crystal, symmetry, case, theory, remark, result
BiSrNa₂F₈, Pmmm, -, r2SCAN, -, Fermi-level density of states g(E_F) in the presence of SOC 0.20 per eV per atom
AlCr₂YO₆, R3, "ordered, space group R3, 62% unlike pairs", PET-OMat-S+D3(BJ) (machine-learned potential), not the ground state, mean atomic volume 10.6 Å3/atom